Calculated properties

We ran r²SCAN, harmonic, at constant volume on Al7C3N3 in P6_3mc and found that its isochoric heat capacity at 298 K from r2SCAN harmonic lattice dynamics is 208 J/(mol K).

When Hf5Ge4 in Pnma is calculated with r²SCAN, harmonic, at constant volume, the isochoric heat capacity at 298 K from r2SCAN harmonic lattice dynamics is 213.3 J/(mol K).

When ZnInGaTe4 in I-4 is calculated with r²SCAN, harmonic, at constant volume, the isochoric heat capacity at 298 K from r2SCAN harmonic lattice dynamics is 168.7 J/(mol K).

When YNi5Zn7 in Imm2 is calculated with r²SCAN, harmonic, at constant volume, the isochoric heat capacity at 298 K from r2SCAN harmonic lattice dynamics is 307 J/(mol K).

We ran r²SCAN+rVV10, harmonic, at constant volume on ZrMo2O8 in C2/m and found that its isochoric heat capacity at 298 K from r2SCAN harmonic lattice dynamics is 204 J/(mol K). When ZrMo2O8 (cubic, Pa-3) is measured, the heat capacity is 210.06 J/(mol K) (298.15 K).

We ran r²SCAN, harmonic, at constant volume on LiTa3B8 in P6/mmm (element: Li) and found that its isochoric heat capacity at 298 K from r2SCAN harmonic lattice dynamics is 191 J/(mol K).

When Cu2InBS4 in I-42m is calculated with r²SCAN, harmonic, at constant volume, the isochoric heat capacity at 298 K from r2SCAN harmonic lattice dynamics is 169.6 J/(mol K).

When Sc6Te3Se2 in C2/m is calculated with r²SCAN, harmonic, at constant volume, the isochoric heat capacity at 298 K from r2SCAN harmonic lattice dynamics is 261 J/(mol K).